Simulation summary

Compound; Symmetry; Functional; Calculated smallest direct gap [eV]; Calculated band gap including spin-orbit coupling [eV]
barium zinc fluoride; Pnma, no. 62; HSE06; 7.11; 7.01